Computed values

At the r2SCAN+rVV10 level, KLiHg2Br6 (space group R-3) shows a unit-cell volume (hexagonal axes) of 941.4 Å³, a number of formula units Z of 3 and a volume per atom of 31.38 Å³.

According to AM05, zincblende gallium(III) antimonide has a volume of the conventional unit cell (8 atoms) of 229.9 Å³.

According to DFT-r2SCAN, tetragonal LiAgPb$_{2}$Te$_{2}$F$_{2}$ (space group P$\bar{4}$m2, tetragonal) has a cell volume (8 atoms) of 178.9 Å³.

At the DFT-r2SCAN level, monoclinic ZrO2 (space group P21/c) shows a cell volume of 141.9 Å³ and a number of formula units Z of 4.

At the DFT-r2SCAN level, cubic Hf-Ga-Sn compound Hf$_{6}$GaSn (space group Pm$\bar{3}$, cubic) shows a unit cell volume (8 atoms) of 166.9 Å³.

According to DFT-PBEsol, rhombohedral lithium bismuth hafnium oxide (LiBiHf$_{2}$O$_{6}$) (space group R3, rhombohedral) has a volume of the conventional unit cell (hexagonal axes) of 383.4 Å³ and a number of formula units Z of 3.

At the PET-OMat-S (machine-learned potential) level, orthorhombic ordered Ta$_{0.5}$Nb$_{0.5}$VCr (space group Imm2, orthorhombic) shows a cell volume (12 atoms) of 174.9 Å³ and a volume per atom of 14.58 Å³.

At the DFT-r2SCAN level, Na2NbO2(AsO4) (space group C2/c) shows a volume of the unit cell of 1088 Å³ and a number of formula units Z of 8.

According to HSE06+D3(BJ), monoclinic titanium niobium telluride (Ti$_{2}$NbTe$_{6}$) (space group C2/m, monoclinic) has a unit cell volume (Z = 2) of 450.7 Å³ and a volume per atom of 25.04 Å³.

According to DFT-PBE, triclinic Ge$_{4}$Te$_{2}$SeS (space group P1, triclinic) has a cell volume V of 203.8 Å³, a number of formula units Z of 1 and a volume per atom of 25.48 Å³.

According to r2SCANh, X2-Y2SiO5 (space group C2/c) has a cell volume V of 853.8 Å³ and a number of atoms in the cell of 64.

At the DFT-r2SCAN level, cubic calcium gold arsenide (Ca$_{2}$AuAs) (space group Fm$\bar{3}$m, cubic) shows a volume of the conventional unit cell (Z = 4) of 376.9 Å³.